| formula | space group | case | theory | calculated surface gap [eV] |
|---|---|---|---|---|
| FeBa2SbS5 | No. 62 | (100) face, top layer S, then Sb | r2SCAN+rVV10 | 1.13 |
| Ca2PN3 | No. 64 | (001) face, top layer N, then Ca | r2SCAN | 3.09 |
| AlHg2AgTe4 | No. 121 | (110) face, top layer a half layer of Hg, then Te | r2SCAN+rVV10 | 0.54 |
| Sr2P2S6 | No. 14 | (010) face, top layer S, then S | r2SCAN | 3.31 |
| ScZnAgF6 | No. 163 | (0001) face, top layer a half layer of Ag, then 3 F | r2SCAN | 3.18 |
| La4N2Se3 | No. 15 | (110) face, top layer Se, then La | r2SCAN+rVV10 | 1.76 |
| C14H20CoCuN4O12 | P-1 | (100) surface, ending in O over H and HO | r2SCAN+rVV10 | 1.21 |
| BaAlBO3F2 | No. 190 | (10-12) face, top layer F (out of OF), then O (out of OF) and F | r2SCAN | 4.76 |
| double perovskite WMnCa2O6 | - | (010) face, top layer O, then O | r2SCAN+U | 2.01 |
| NaH2AsO4·H2O | No. 11 | (101) face, top layer a half layer of H, then 2 O | r2SCAN+rVV10 | 4.79 |
| löllingite-type RuAs2 | - | (101) face, top layer As, then Ru | r2SCAN | 0.00 |
| CuLaCaSe2S | No. 63 | (010) face, top layer Ca, then 2 Se | r2SCAN | 1.22 |
| SrCoC2O6 | No. 2 | (011) face, top layer O, then O and C | r2SCAN+U | 3.41 |
| IrBaF6 | No. 148 | (10-10) face, top layer F, then a half layer of F and F | r2SCAN | 0.30 |
| Zn2BO4H | No. 4 | (10-1) face, top layer OH, then Zn | r2SCAN | 3.33 |